Computed values

## trigonal Ga6Pt2Pd (space group #164)
r2SCAN results
volume: 17.4 Å³/atom